Calculated properties

Within DFT (r2SCAN), orthorhombic FeHfV in Imma is found to have a Re ε_r at 633 nm wavelength of -2.4 and a dielectric loss factor ε″ at 633 nm wavelength of 34.

hexagonal Al3Ge2NiZr3 in P-62m was studied in DFT (r2SCAN), where its Re ε_r at 633 nm wavelength equals 3.5 and its dielectric loss factor ε″ at 633 nm wavelength equals 22.

Within DFT (r2SCAN), tetragonal CoErIn5 in P4/mmm is found to have a Re ε_r at 633 nm wavelength of 10 and a dielectric loss factor ε″ at 633 nm wavelength of 36.

Within DFT (r2SCAN), monoclinic GaPtRh6 in C2/m is found to have a Re ε_r at 633 nm wavelength of -29 and a dielectric loss factor ε″ at 633 nm wavelength of 32.

Within DFT (r2SCAN), HfSb2 in P4/nmm is found to have a Re ε_r at 633 nm wavelength of 9.2 and a dielectric loss factor ε″ at 633 nm wavelength of 30.

TiCuZnIn in Pmmm was studied in DFT (r2SCAN), where its Re ε_r at 633 nm wavelength equals -0.06 and its dielectric loss factor ε″ at 633 nm wavelength equals 12.

Within DFT (r2SCAN), triclinic BaPt6Si4 in P1 is found to have a Re ε_r at 633 nm wavelength of -0.78 and a dielectric loss factor ε″ at 633 nm wavelength of 17.

hexagonal AsC2Nb4Sb in P-6m2 was studied in DFT (r2SCAN), where its Re ε_r at 633 nm wavelength equals -2.3 and its dielectric loss factor ε″ at 633 nm wavelength equals 21.

Within DFT (r2SCAN), tetragonal Ga4Rh3Sr2Zn in P-4m2 is found to have a Re ε_r at 633 nm wavelength of -7.5 and a dielectric loss factor ε″ at 633 nm wavelength of 13.

Within DFT (r2SCAN), orthorhombic CaMg6Ni6 in Immm is found to have a Re ε_r at 633 nm wavelength of -8.1 and a dielectric loss factor ε″ at 633 nm wavelength of 14.

Within DFT (r2SCAN), rhombohedral Ga2Mg2Pt3 in R-3m is found to have a Re ε_r at 633 nm wavelength of -4.2 and a dielectric loss factor ε″ at 633 nm wavelength of 22.

Within DFT (r2SCAN), cubic AlRh2Sc in Fm-3m is found to have a Re ε_r at 633 nm wavelength of -6.4 and a dielectric loss factor ε″ at 633 nm wavelength of 17.

NbAuAl in I4mm was studied in DFT (r2SCAN), where its Re ε_r at 633 nm wavelength equals 1.6 and its dielectric loss factor ε″ at 633 nm wavelength equals 24.

rhombohedral InRh3S2Sn in R-3m was studied in DFT (r2SCAN), where its Re ε_r at 633 nm wavelength equals -1.7 and its dielectric loss factor ε″ at 633 nm wavelength equals 20.

tetragonal Pt2S4Sb in I41/a was studied in DFT (r2SCAN), where its Re ε_r at 633 nm wavelength equals 17 and its dielectric loss factor ε″ at 633 nm wavelength equals 6.3.

hexagonal AlGa3Zn3 in P63/m was studied in DFT (r2SCAN), where its Re ε_r at 633 nm wavelength equals -58 and its dielectric loss factor ε″ at 633 nm wavelength equals 12.